First-principles data

Calculations on Rb<sub>2</sub>PdAsP (P2<sub>1</sub>/m) with r2SCAN yield a volume of 30 Å³/atom.